Computed values

Within r²SCAN, BaDy2PdO5 (P4/mbm, No. 127) is found to have an electronic permittivity of 5.10, an ionic permittivity of 17.6, a refractive index of 2.26, a birefringence of 0.133, a reflectance below the gap of 0.149 and an electronic polarisability of 17.1 Å³ per formula unit.

Within r²SCAN+rVV10, MnLa$_2$MgO$_6$ (R-3, no. 148) is found to have a calculated band gap of 2.92 eV.

Pb$_2$NiBa (Cmcm, no. 63) (-0.5% uniaxial strain along [100]) was studied in HSE03, where its density of states within about 0.2 eV of the Fermi level equals 0.546 states/eV per atom, its energy relative to the unstrained cell equals 0.099 meV/atom and its uniaxial stress, positive in tension equals -0.273 GPa.

Within r²SCAN, Tl4HgF4 (I4/m) is found to have a r2SCAN gap without the coupling of 2.24 eV.

Within r²SCAN+rVV10, Fm-3m Pd (111)/Fd-3m LaRh$_2$ (111) is found to have a work of separation of 3.35 J/m², a shortest distance across of 2.58 Å and a contact potential of 2.33 eV.

Electron carriers in RhScSr$_3$O$_6$ (R-3c, no. 167) was studied in r²SCAN with spin–orbit coupling (remark: The electrons are so heavy that they may hop rather than move in bands, which the calculation assumes), where its Seebeck coefficient at 600 K (doping 1e+18 per cm³) equals -851 μV/K, its Seebeck coefficient at 600 K (doping 1e+19 per cm³) equals -653 μV/K, its Seebeck coefficient at 600 K (doping 1e+20 per cm³) equals -455 μV/K and its Seebeck coefficient at 600 K (doping 1e+21 per cm³) equals -258 μV/K.

B20 nickel monosilicide (P2$_1$3, no. 198) was studied in r²SCAN, where its rms displacement along one axis at 0 K (Ni) equals 0.043 Å and its rms displacement along one axis at 0 K (Si) equals 0.048 Å.

Electron carriers in tantalum tetratelluride (P4/mcc, no. 124) was studied in HSE06 with spin–orbit coupling, where its highest power factor over relaxation time (300 K) equals 0.40 ×10¹⁰ W/(m K² s), its highest power factor over relaxation time (600 K) equals 0.84 ×10¹⁰ W/(m K² s) and its highest power factor over relaxation time (900 K) equals 1.4 ×10¹⁰ W/(m K² s).

Within r²SCAN, quasi-harmonic to first order, ZnLiKO$_2$ (C2/m, no. 12) is found to have a mean linear thermal expansion at 300 K by r2SCAN of 18.9 10⁻⁶/K, a mean Grüneisen parameter at 300 K by r2SCAN of 1.36 and a thermal pressure coefficient at 300 K by r2SCAN of 3.59 MPa/K.

Chlorine at an interstitial site in amorphous SnO$_2$ was studied in HSE (remark: this method failed its lab check; a learned potential made the glass; often metastable), where its standard deviation over sites of the transition level above valence band (+1/0) equals 0.30 eV.

Within r²SCAN+rVV10, P6$_3$/mmc V$_2$AlC (10-10)/P-3m1 Ta$_2$C (10-10) is found to have a work of separation of 3.69 J/m², a shortest distance across of 1.54 Å and a contact potential of -1.11 eV.

An arsenic vacancy in zircon-type yttrium arsenate (I4$_1$/amd, no. 141) was studied in HSE (remark: further charges may be stable), where its transition level above valence band (+2/+1) equals 1.54 eV, its transition level below conduction band (+2/+1) equals 4.57 eV, its transition level above valence band (+1/-1) equals 3.32 eV, its transition level below conduction band (+1/-1) equals 2.79 eV, its transition level above valence band (-1/-3) equals 4.11 eV and its transition level below conduction band (-1/-3) equals 2.00 eV.

C$_6$H$_9$N$_5$O$_4$ (P-1, no. 2) was studied in r²SCAN+rVV10 shifted to the HSE06 gap, where its onset of direct absorption at 1 per μm equals 5.37 eV, its calculated onset above band gap equals 0.47 eV, its onset of direct absorption at 10 per μm equals 5.86 eV, its direct absorption at 589 nm equals 0.00 per μm and its efficiency of an ideal solar cell 0.5 μm thick by direct absorption equals 0.0 %.

PbNd2Si2Se8 (C2/c) was studied in r²SCAN, where its electronic permittivity equals 7.28.

Within r²SCAN with spin–orbit coupling, Y2Ni15Zn2 (R-3m) is found to have a magnetic anisotropy constant of 0.39 MJ/m³, a magnetic anisotropy energy of 0.039 meV per magnetic atom, a magnetic anisotropy field of 3.5 T, a magnetic hardness parameter of 2.49, a bound on the energy product of 16 kJ/m³ and a spin magnetisation of 0.28 T.

Within r²SCAN+rVV10, MgSr$_2$BaSi$_2$O$_8$ (P-3m1, no. 164) is found to have a formation energy of -3.33 eV per atom.